Calculated properties

Electrons in mixed-valence perovskite CsAuCl3 was studied in HSE06 + SOC, where its Seebeck coefficient α for a doping density of 1e+18/cm³ at 900 K equals -449 uV/K, its Seebeck coefficient α for a doping density of 1e+19/cm³ at 900 K equals -429 uV/K, its Seebeck coefficient α for a doping density of 1e+20/cm³ at 900 K equals -235 uV/K and its Seebeck coefficient α for a doping density of 1e+21/cm³ at 900 K equals -62 uV/K.
BiGaSeO6 (space group P-31c) was studied in DFT (r2SCAN), where its E_hull equals 58 meV/atom, its cohesion energy equals 3.98 eV atom⁻¹, its ρ_calc equals 6.96 g/cm^3 and its E_form (SOC) equals -1.171 eV atom⁻¹.